DFT results

With r2SCAN meta-GGA, we obtain for the (01-12) surface of HoAu3Al7 (R-3c) (ending in Al over Al and AuAl) a vacuum work function of 4.00 eV.

Calculations on a (110) slab of Mn-Co-Ga compound MnCo2Ga3 (P4/mmm) (3.9-Å-thick slab) with DFT (PBEsol) yield a vacuum work function of 4.64 eV.